Calculated properties

When Fe₄IrCoGe₂ (space group No. 115) is calculated with MACE-MPA-0 (machine-learned potential), the volume of the conventional unit cell is 100.3 Å³ and the number of atoms in the cell is 8.
We ran r2SCAN+rVV10 on PdAs₂S₄ (space group No. 14) and found that its unit-cell volume is 300.7 Å³, its number of formula units Z is 2 and its volume per atom is 21.48 Å³.
When cubic perovskite CaMoO₃ is calculated with PET-OMat-S (machine-learned potential), the unit cell volume (Z = 1) is 64.97 Å³.
We ran DFT (r2SCAN) on BaNb₂Co₂As₄ (space group No. 164) and found that its volume of the unit cell is 181.6 Å³, its number of atoms in the cell is 9 and its volume per atom is 20.18 Å³.
We ran DFT (PBEsol) on In₃VSe₄ (space group No. 217) and found that its volume of the conventional unit cell is 424.0 Å³ and its number of formula units Z is 2.
We ran DFT (PBE) on ordered PdTe₀.₇₅S₁.₂₅ (space group No. 146) and found that its unit-cell volume (hexagonal axes, 36 atoms) is 724.5 Å³.
We ran DFT (r2SCAN) on calcite-type CdCO₃ and found that its cell volume (hexagonal axes, Z = 6) is 347.5 Å³.
When Zr₂VO₅(PO₄) (space group No. 12) is calculated with DFT (r2SCAN), the volume of the conventional unit cell is 728.5 Å³, the number of formula units Z is 4 and the volume per atom is 14.01 Å³.
We ran PBE+U on CsZnCoF₆ (space group No. 74) and found that its volume of the unit cell is 582.1 Å³, its number of atoms in the cell is 36 and its volume per atom is 16.17 Å³.
We ran r2SCAN+rVV10 on Ca₃In₃S₃I₂Cl (space group No. 8) and found that its unit cell volume is 731.5 Å³ and its number of atoms in the cell is 24.
We ran DFT (PBEsol) on InB₂As₃ (space group No. 44) and found that its unit cell volume is 209.6 Å³ and its number of atoms in the cell is 12.
We ran r2SCAN+D3(BJ)-ATM on orthorhombic LaScO₃ (space group No. 62) and found that its unit cell volume (Z = 4) is 264.7 Å³ and its volume per atom is 13.23 Å³.